I1 In1 (space group Cmcm, No. 63) was studied in PET-OMat-S+D3(BJ) (machine-learned potential), where its unit cell volume (8 atoms) equals 286.5 Å³.

Within SevenNet-0+D3(BJ) (machine-learned potential), Al1 Ga1 In2 O6 (space group Cm, No. 8) is found to have a unit cell volume (20 atoms) of 250.0 Å³.